compound & space group & experiment & functional & result \\
\hline
Mg6PtAu & R-3m, no. 166 & - & DFT-r2SCAN & formation energy relative to the convex hull 87 meV atom⁻¹; E_coh per atom 2.86 eV per atom; total density of states (TDOS) at E_F 0.27 per eV per atom; bare linear specific-heat coefficient γ_b 5.20 mJ/(mol K²); volumetric mass density 6.22 g/cc; ΔE_f with SOC -0.440 eV per atom \\
NbO & R-3m, no. 166 & NbO (ordered defect NaCl, Pm-3m): Sommerfeld coefficient = 2.48 mJ/(mol K²) & PBEsol+DMFT & Sommerfeld coefficient γ 2.608 mJ/(mol K²) \\
Ag3VTe4 & P-43m, no. 215 & - & DFT-r2SCAN & softest optical mode frequency at q = 0 (negative if unstable) 33.94 1/cm; linear CTE α_avg (300 K) 13.12 ppm/°C; average Grüneisen parameter at 300 K 0.651; isobaric heat capacity at 300 K 193.92 J/(mol K); standard entropy at 298.15 K 356.24 J/(mol K) \\
La2Rh5B4 & Fmmm, no. 69 & - & DFT-r2SCAN & formation energy relative to the convex hull 0.0 meV atom⁻¹; E_coh per atom 6.20 eV per atom; total density of states (TDOS) at E_F 0.34 per eV per atom; bare linear specific-heat coefficient γ_b 8.8 mJ/(mol K²); volumetric mass density 8.85 g/cc \\